Calculated properties

crystal	space group	theory	result
brownmillerite Sr2In2O5	Ima2	PBEsol+D3(BJ)	unit cell volume (Z = 4) 552.6 Å³
Zr2Ag	#139	MACE-MPA-0 (machine-learned potential)	unit cell volume 128.9 Å³; number of atoms in the cell 6